DFT results

CdZn3O4 (Amm2)
functional: PBEsol
formation energy per atom: -1.30 eV atom⁻¹